compound  space group  method  result
GaGeP  P3m1, #156  LDA  volume of the conventional unit cell 124.9 Å³; number of atoms in the cell 6
Ba₂ZrFeO₆ (barium zirconium iron oxide)  Fm3̄m, #225  r²SCAN  volume of the conventional unit cell 537.4 Å³; number of atoms in the cell 40
MgSc₂ZrO (magnesium scandium zirconium oxide)  P4/mmm, #123  PBEsol  volume of the conventional unit cell (Z = 1) 87.20 Å³
SnTiTe4  P2/m  rev-vdW-DF2  volume of the conventional unit cell 179.0 Å³; number of formula units Z 1; volume per atom 29.84 Å³